Simulation summary

[r2SCAN and r2SCAN+rVV10] CsLiCl₂ [C2/c, no. 15]: high-frequency dielectric constant = 2.48, vibrational part of the static dielectric constant = 3.11, optical index n = 1.58, Δn = 0.018, reflectance in the transparent region below the gap = 0.050, electronic dipole polarizability = 9.13 Å³ per formula unit
[HSE06+BSE] Ca₆W₂N₆O [R3̄, no. 148], pressurized to 9 GPa: binding energy of the first direct exciton = 0.367 eV
[r2SCAN+rVV10] CuPt₇Ge₂ [Cm, no. 8]: computed band-gap energy = 0.0 eV
[r2SCAN+rVV10] Mn2TiS6 [P-3m1]: ΔHf = -1.0 eV/atom
[AM05] scheelite-type BaMoO₄ [I4₁/a, no. 88]: elastic modulus C33 = 78.8 GPa, elastic modulus C44 = 25.6 GPa, elastic modulus C66 = 29.7 GPa
[r2SCAN] NiRuGe₄ [I4/mcm, no. 140]: mean atomic volume = 15 Å³/atom
[M11-L] B5PAs2Sb2 [I-4m2]: CBM effective mass = 0.44 m_0
[r2SCAN+rVV10] 2H epsilon-GaSe, evaluated at temperature T = 600 K: Λ_median of heat-carrying phonons = 63 nm, median speed of heat-carrying phonons = 2.2 km s⁻¹, median lifetime of the phonons responsible for heat conduction = 22 ps
[r2SCAN+rVV10] CeSeCl [P2₁/c, no. 14]: cerium 5d occupation number per atom = 1.7, cerium 4f occupation number per atom = 1.2, cerium 4f band centre (filled states only, valence band top at zero) = -0.27 eV, selenium 4p occupation number per atom = 4.6, selenium 4p band centre (filled states only, valence band top at zero) = -2.47 eV, chlorine 3p occupation number per atom = 5.4
[r2SCAN] Pt₅Sb₂ [Cmcm, no. 63]: DOS at the Fermi level (SOC included) = 0.53 per eV per atom
[r2SCAN] SrAg₂Al₁₀ [Fmmm, no. 69]: elastic stiffness constant C11 = 129 GPa, elastic stiffness constant C12 = 52.1 GPa, elastic stiffness constant C13 = 58.1 GPa, elastic stiffness constant C22 = 131 GPa, elastic stiffness constant C23 = 56.8 GPa, elastic stiffness constant C33 = 101 GPa
[r2SCAN] Ca2Pd2Ge [Fdd2], (100) surface, ending in CaPd over CaPd and, on the other side, ending in Ge over CaPd: mean surface excess energy per unit area = 1.06 J/m², directionally averaged mean tensile surface stress f = 1.2 N/m
[PET-OMat-S (machine-learned potential)] SrCu₂Se₄ [I4₁/a, no. 88], +1.2% (001) biaxial strain: mean atomic volume = 26 Å³/atom
[r2SCAN] RhNbO4 [P2/c]: ΔE_hull = 32 meV per atom, atomisation energy per atom = 5.92 eV/atom, calculated density = 6.53 g/cm3
[r2SCAN] LaAuZn₃ [Cmcm, no. 63]: electric field gradient Vzz at La = 3.90 ×10²¹ V/m², EFG asymmetry parameter η at the La site = 0.93, magnitude of the La quadrupole coupling constant = 19.4 MHz, highest ν_NQR(La) = 3.77 MHz
[r2SCAN+rVV10] C₁₆H₁₈O₃ [P2₁, no. 4]: E(VB) − E(VB−1) = 0.00 eV
[PBEsol] Ag₂TeI₄ [I4/m, no. 87]: elastic modulus C13 = 7.21 GPa, elastic modulus C33 = 25.58 GPa, elastic modulus C44 = 6.27 GPa, ν_VRH = 0.243, polycrystalline P-wave velocity = 1.911 km s⁻¹, transverse acoustic velocity vT in polycrystalline form = 1.114 km s⁻¹
[r2SCAN] Ca2Pd2Hg [Immm]: ε″ (interband, 0.5 eV) = 30, ε″ (interband, 0.75 eV) = 22, ε″ (interband, 1 eV) = 17, ε″ (interband, 1.25 eV) = 16, ε″ (interband, 1.5 eV) = 9.4, ε″ (interband, 2 eV) = 10
[SCAN] CsCl-type YIr: net magnetization = 0.0 μB/atom
[r2SCAN+U+rVV10 shifted to the HSE06 gap] RbCaFe2Br8 [P-1]: long-wavelength refractive index = 1.87, high-frequency dielectric constant = 3.49, real part of the complex refractive index at 589 nm = 1.98, birefringence in the long-wavelength limit = 0.026, 589 nm birefringence = 0.071, energy at which direct absorption first reaches 1 per micrometre = 2.33 eV
[r2SCAN] BaZn₂SiGeO₇ [P2₁/m, no. 11]: mixing enthalpy with respect to Cmcm BaZn₂Si₂O₇ and Cmcm BaZn₂Ge₂O₇ = 0.312 meV per atom
[r2SCAN] amorphous Ni–Si–P (66 at.% Ni, 27 at.% Si and 7 at.% P) (remark: a learned potential made the glass; some cells are partly ordered; this method failed its lab check): total thermal conductivity κ_tot at 100 K = 2.11 W/(m K), total thermal conductivity κ_tot at 150 K = 3.01 W/(m K), total thermal conductivity κ_tot at 200 K = 3.84 W/(m K), total thermal conductivity κ_tot at 250 K = 4.64 W/(m K), total thermal conductivity κ_tot at 400 K = 7.00 W/(m K), total thermal conductivity κ_tot at 500 K = 8.55 W/(m K)
[r2SCAN+U] Ba₃NiGe₂O₈ [P3̄m1, no. 164]: ⟨μ_spin(Ni)⟩ including induced moments = 2 μB
[r2SCAN] ordered YMg₀.₅Zn₁.₅ [P3̄m1, no. 164]: electric field gradient Vzz at Mg = 0.30 ×10²¹ V/m², EFG asymmetry parameter η at the Mg site = 0.00, magnitude of the Mg quadrupole coupling constant = 1.47 MHz, highest ν_NQR(Mg) = 0.440 MHz
[r2SCAN+U+rVV10] KCu₂MnCl₆ [C2/c, no. 15]: (ρλ)_max (worst transport axis) = 349 ×10⁻¹⁶ Ω m², transport spin polarisation = 100 %
[r2SCAN] LuCoIrGe₂ [I4̄m2, no. 119], +1.5% (001) biaxial strain: mean atomic volume = 16 Å³/atom
[r2SCAN] W₂Co₄CuNi [P4/nmm, no. 129]: N(E) within ~0.4 eV of EF = 0.823 states/eV per atom
[r2SCAN] LaFeGe₂ [P1̄, no. 2]: K0 = 85 GPa
[r2SCAN] Ba₂AgGa₂ [C2/m, no. 12]: distance between nearest gallium atoms = 2.44 Å, first-neighbor distance r(Ag–Ga) = 2.79 Å, first-neighbor distance r(Ba–Ga) = 3.33 Å
[r2SCAN+rVV10] Ba₂BeAs₂ [Ibam, no. 72]: mean atomic volume = 28 Å³/atom
[r2SCAN+rVV10 shifted to the HSE06 gap] ordered CaTe₀.₅S₀.₅ [P6₃/mmc, no. 194]: computed optical absorption onset relative to Eg = 0.97 eV, energy at which direct absorption first reaches 10 per micrometre = 3.31 eV, α_dir(589 nm) = 0.00 per μm, ideal PCE at 0.5 μm absorber thickness (direct transitions only) = 2.2 %
[r2SCAN with HSE06 band edges] BaLa₂ZnS₅ [I4/mcm, no. 140], substitutional Zr impurity at the La site, Δμ at the growth limit of lowest defect ΔHf: energy of defect formation with the Fermi level at the gap centre = 0.73 eV